Simulation summary

We ran PBEsol on monoclinic MoK4CO6 [C2, No. 5] and found that its unit cell volume is 399.7 Å³ and its number of formula units Z is 2.